DFT results

rock-salt HfC (Fm-3m)
functional: r2SCAN+D4
unit cell volume: 99.44 Å³
number of atoms in the cell: 8
volume per atom: 12.43 Å³

Ti3HfC2N2 (Cmmm)
functional: r2SCAN+SOC
volume of the conventional unit cell: 166.3 Å³
number of atoms in the cell: 16

Ta4RuN5 (P-6m2)
functional: DFT-r2SCAN
cell volume (Z = 1): 108.0 Å³

tetragonal SnPt5Sb (P4/mmm)
functional: DFT-r2SCAN
unit cell volume: 123.1 Å³
number of formula units Z: 1
volume per atom: 17.59 Å³

trigonal PbSrH2O2ClBr (P3m1)
functional: DFT (LDA)
volume of the conventional unit cell (8 atoms): 145.0 Å³

cubic BPO4 (F-43m)
functional: WC
unit cell volume (Z = 4): 326.6 Å³

hexagonal ordered Ni3Sn0.5Ge0.5 (P-6m2)
functional: DFT-r2SCAN
unit cell volume: 94.48 Å³
number of atoms in the cell: 8
volume per atom: 11.81 Å³

cubic ZnNaRb2F6 (Fm-3m)
functional: MS0
unit cell volume (Z = 4): 605.6 Å³